First-principles data

Formula	Space group	Method	Magnetic moment [μB per formula unit]
Co4IrTa	No. 216	PBEsol+SOC	5.11